Calculated properties

V2PtC [R-3m] was studied in DFT (r2SCAN), where its unscreened free-carrier plasma energy ħω_p equals 5.51 eV, its lowest unscreened intraband plasma energy over electric-field directions equals 3.23 eV, its ħω of the lowest plasmon equals 11.54 eV, its negative of the ratio of the real to the imaginary part of the permittivity at 633 nm equals 0.26, its opaque-surface solar absorptance α_sol equals 36 % and its visible light transmittance of a 10 nm film equals 20 %.
Pu(TeO₃)₂ [P2₁/c] was studied in DFT (r2SCAN), where its elastic modulus c46 equals 0.4 GPa.
Within DFT (r2SCAN), BaCoIrAs₂ [I4̄m2] is found to have a mean atoms-in-molecules (AIM) basin volume for Ba of 26.2 Å³, a mean atoms-in-molecules (AIM) basin volume for Co of 13.0 Å³, a mean atoms-in-molecules (AIM) basin volume for Ir of 21.4 Å³ and a mean atoms-in-molecules (AIM) basin volume for As of 22.2 Å³.
Within hybrid DFT (HSE06), YKSe2 [P-3m1] is found to have a computed direct gap E_g,dir of 3.452 eV.
Within r²SCAN+rVV10, RbGeI₂Br [Cm] is found to have a hole band mass in a direction inclined at 7° to [100] of 0.071 m_0, a b-axis hole effective mass of 0.086 m_0 and a hole effective mass m_h* at 7° from the (001) normal of 0.20 m_0.
Co6Si2B [P-62m] was studied in DFT (r2SCAN), where its main component V_zz of the EFG tensor at Si equals 3.09 ×10²¹ V/m², its asymmetry parameter of the electric field gradient at Si equals 0.51, its main component V_zz of the EFG tensor at B equals -0.25 ×10²¹ V/m², its asymmetry parameter of the electric field gradient at B equals 0.52, its absolute value of the nuclear quadrupole coupling constant of boron equals 0.243 MHz and its B NQR frequency ν_NQR (highest line) equals 0.127 MHz.
The La(Ca) defect in calcium metavanadate (CaV₂O₆) [C2/m] was studied in r²SCAN with HSE06 band edges, where its number of unpaired electrons in the +1 charge state equals 0.00 and its number of unpaired electrons in the 0 charge state equals 1.
HfV₂WO₁₀ [P4] was studied in DFT (PBEsol), where its lowest optical-branch frequency at the BZ center (negative for an imaginary mode) equals 24.59 1/cm.